{"compound": "Cs2LiRhCl6", "space_group": "P-3m1, #164", "method": "vdW-DF3-opt2", "bulk modulus [GPa]": 19}
{"compound": "ThRh2Ge2", "space_group": "I4/mmm, #139", "method": "DFT-r2SCAN", "bulk modulus [GPa]": 160}
{"compound": "Rb3Ba7Ni5Ir5O30", "space_group": "R3m, #160", "method": "DFT-r2SCAN", "bulk modulus [GPa]": 115}
{"compound": "spinel MnSc2Se4", "method": "DFT-r2SCAN", "bulk modulus [GPa]": 64}